Computed values

Pd1 S6 Ta2 (space group C2/m, monoclinic), palladium self-interstitial (Pdᵢ) by hybrid DFT (HSE06) (remark: further charges may be stable) -> transition level above valence band (+2/+1) 0.23 eV, transition level below conduction band (+2/+1) 0.07 eV
Al1 Se5 Sr2 Tb1 (space group Cmc2₁, orthorhombic), magnesium at the terbium position (Mg(Tb)) by r²SCAN+rVV10 with HSE06 band edges (remark: 4f levels left out) -> transition level above valence band (0/-1) 0.47 eV, transition level below conduction band (0/-1) 1.99 eV
Ca2ZnN2 (space group I4/mmm), N vacancy by hybrid DFT (HSE06) (remark: further charges may be stable) -> transition level above valence band (+1/0) 1.56 eV, transition level below conduction band (+1/0) 0.08 eV
Ga2 Ge1 Se1 (space group I4̄2d, tetragonal), hydrogen interstitial (Hᵢ) by r²SCAN with HSE06 band edges -> transition level above valence band (+1/-1) 0.92 eV, transition level below conduction band (+1/-1) 0.28 eV
Rb3PdH5 (space group P4/mbm), Cd on Rb's site, site 4h at 0.18 0.68 0.5 by hybrid DFT (HSE06) -> transition level above valence band (+1/-1) 2.54 eV, transition level below conduction band (+1/-1) 1.26 eV
Nb1 O4 Y1 (space group C2/m, monoclinic), vacant oxygen site (Vac(O)), 4i position, fractional coordinates 0.13, 0, 0.97 by r²SCAN with HSE06 band edges (remark: further charges may be stable; By its imaginary polar vibration the perfect crystal would distort at 0 K, and these numbers are for the undistorted form) -> transition level above valence band (+2/+1) 4.05 eV, transition level above valence band (+1/0) 4.07 eV
S3 Se1 Zn4 (space group P4̄3m, cubic), selenium self-interstitial (Seᵢ) by hybrid DFT (HSE06) -> transition level above valence band (+2/+1) 0.36 eV, transition level below conduction band (+2/+1) 2.70 eV, transition level above valence band (+1/0) 0.57 eV, transition level below conduction band (+1/0) 2.49 eV
Cs1 Na1 Te1 (space group P4/nmm, tetragonal), hydrogen interstitial (Hᵢ) by r²SCAN+rVV10 with HSE06 band edges -> transition level above valence band (+1/-1) 1.48 eV, transition level below conduction band (+1/-1) 1.42 eV
Bi4 P6 Se18 (space group P1̄, triclinic), nitrogen at the selenium position (N(Se)), 2i position, fractional coordinates 0.3, 0.19, 0.24 by r²SCAN+rVV10 with HSE06 band edges (remark: further charges may be stable) -> transition level above valence band (0/-1) 0.33 eV, transition level below conduction band (0/-1) 1.72 eV
SrAu2O4 (space group I41/a), La on Sr's site by hybrid DFT (HSE06) (remark: further charges may be stable) -> transition level above valence band (+1/0) 2.77 eV, transition level below conduction band (+1/0) 0.49 eV
Ba3 P2 Se8 (space group P2₁/c, monoclinic), potassium at the barium position (K(Ba)), 4e site (0.42, 0.52, 0.33) by DD-RSH-CAM (remark: further charges may be stable) -> transition level above valence band (0/-1) 0.29 eV, transition level below conduction band (0/-1) 2.16 eV
LiGeBO4 (space group I-4), Mn on Li's site by hybrid DFT (HSE06) -> transition level above valence band (+2/+1) 1.05 eV, transition level below conduction band (+2/+1) 5.74 eV, transition level above valence band (+1/-1) 5.22 eV, transition level below conduction band (+1/-1) 1.56 eV
Al2 Ca1 O6 Si1 (space group Cc, monoclinic), vacant calcium site (Vac(Ca)) by r²SCAN with HSE06 band edges -> transition level above valence band (-1/-2) 2.67 eV, transition level below conduction band (-1/-2) 3.98 eV
Se1 Te1 Zn2 (space group I4̄2d, tetragonal), dysprosium at the zinc position (Dy(Zn)) by r²SCAN+rVV10 with HSE06 band edges (remark: further charges may be stable; 4f levels left out) -> transition level above valence band (+1/-1) 2.17 eV, transition level below conduction band (+1/-1) 0.11 eV
Nb2 Ni1 Ru1 Sn2 (space group I4̄2d, tetragonal), hydrogen interstitial (Hᵢ) by hybrid DFT (HSE06) -> transition level above valence band (+1/0) 0.57 eV, transition level below conduction band (+1/0) 0.00 eV
MgZn3O4 (space group Pmn21), F on O's site, site 2a at 0 0.83 0.12 by hybrid DFT (HSE06) -> transition level above valence band (+1/0) 3.15 eV, transition level below conduction band (+1/0) 0.06 eV
Ag1 Cu1 Ge1 Hg1 S4 (space group I4̄, tetragonal), mercury on the silver site (Hg(Ag)) by hybrid DFT (HSE06) -> transition level above valence band (+1/0) 1.04 eV, transition level below conduction band (+1/0) 0.00 eV
Ba1 Cu6 Ge2 S8 (space group Pbcm, orthorhombic), hydrogen interstitial (Hᵢ) by r²SCAN with HSE06 band edges -> transition level above valence band (+1/-1) 1.21 eV, transition level below conduction band (+1/-1) 0.88 eV
Sc3In3ZrSe8 (space group R-3m), interstitial H by hybrid DFT (HSE06) -> transition level above valence band (0/-1) 0.00 eV, transition level below conduction band (0/-1) 0.29 eV
Ba1 S3 (space group P2₁2₁2, orthorhombic), vacant sulfur site (Vac(S)), Wyckoff site 4c, atomic coordinates 0.19, 0.21, 0.59 by hybrid DFT (HSE06) (remark: The perfect crystal gains by a distortion that a defect or a carrier set off in another calculation, so it is probably unstable at 0 K, and these numbers are for the undistorted form) -> transition level above valence band (0/-2) 1.69 eV, transition level below conduction band (0/-2) 0.30 eV
Ca1 F2 (space group Fm3̄m, cubic), hydrogen-lanthanum pair (Hᵢ–La(Ca)) by PBE0 (remark: the host may rearrange around La_Ca–H_i(-1); the host may rearrange around La_Ca–H_i(-2)) -> transition level above valence band (-1/-2) 9.78 eV
HfZrO4 (space group Pc), vacancy of Hf next to interstitial H, an ordered alloy by hybrid DFT (HSE06) (remark: the host may rearrange around v_Hf–H_i(+1); the host may rearrange around v_Hf–H_i(0)) -> transition level above valence band (+1/0) 1.36 eV, transition level below conduction band (+1/0) 4.22 eV
Br1 O1 Pr1 (space group P4/nmm, tetragonal), praseodymium self-interstitial (Prᵢ) by DD-RSH-CAM (remark: 4f levels left out) -> transition level above valence band (+3/+2) 2.82 eV, transition level below conduction band (+3/+2) 3.60 eV, transition level above valence band (+2/+1) 3.94 eV, transition level below conduction band (+2/+1) 2.48 eV, transition level above valence band (+1/0) 4.52 eV, transition level below conduction band (+1/0) 1.90 eV
AgGaTe2 (space group I-42d), interstitial H by hybrid DFT (HSE06) -> transition level above valence band (+1/-1) 0.78 eV, transition level below conduction band (+1/-1) 0.49 eV
hexagonal Y₂O₂S, nitrogen at the oxygen position (N(O)) by r²SCAN with HSE06 band edges (remark: further charges may be stable) -> transition level above valence band (+2/0) 0.70 eV, transition level below conduction band (+2/0) 3.44 eV, transition level above valence band (0/-1) 1.17 eV, transition level below conduction band (0/-1) 2.97 eV
C-type Y₂O₃, silicon-nitrogen pair (Si(Y)–N(O)) by PBE0 (remark: N_O–Si_Y(+5) has rearranged away from the named sites; N_O–Si_Y(+5) may not be converged) -> transition level above valence band (+5/+4) 0.98 eV
Cu1 Mg1 P1 (space group Pnma, orthorhombic), copper on the magnesium site (Cu(Mg)) by DD-RSH-CAM -> transition level above valence band (0/-1) 0.01 eV, transition level below conduction band (0/-1) 0.49 eV
Ba2 Bi2 Zn1 (space group Ibam, orthorhombic), zinc on the bismuth site (Zn(Bi)) by DD-RSH-CAM -> transition level above valence band (+1/0) 0.38 eV, transition level below conduction band (+1/0) 0.20 eV, transition level above valence band (0/-1) 0.49 eV, transition level below conduction band (0/-1) 0.08 eV
Cu1 O1 Sb1 Se2 Sr1 (space group P2₁/m, monoclinic), fluorine at the selenium position (F(Se)), 2e site (0.58, 0.25, 0.71) by DD-RSH-CAM -> transition level above valence band (+1/-1) 1.23 eV, transition level below conduction band (+1/-1) 0.88 eV, transition level below conduction band (-1/-2) 0.32 eV, transition level above valence band (-2/-3) 1.86 eV, transition level below conduction band (-2/-3) 0.25 eV
Ga2 P4 Sr3 (space group C2/c, monoclinic), vacant phosphorus site (Vac(P)), 8f site at (0.16, 0.08, 0.58) by r²SCAN with HSE06 band edges (remark: further charges may be stable) -> transition level above valence band (+3/+2) 0.10 eV, transition level below conduction band (+3/+2) 1.67 eV, transition level above valence band (+2/+1) 0.19 eV, transition level below conduction band (+2/+1) 1.58 eV, transition level above valence band (+1/0) 0.90 eV, transition level below conduction band (+1/0) 0.88 eV
Ge1 N4 Si1 Zn2 (space group I4̄, tetragonal), aluminum at the silicon position (Al(Si)) by r²SCAN with HSE06 band edges -> transition level above valence band (0/-1) 0.63 eV, transition level below conduction band (0/-1) 3.38 eV
Mg4 N4 Zr1 (space group P1̄, triclinic), zirconium self-interstitial (Zrᵢ) by r²SCAN with HSE06 band edges (remark: further charges may be stable) -> transition level above valence band (+4/+3) 1.59 eV, transition level below conduction band (+4/+3) 0.82 eV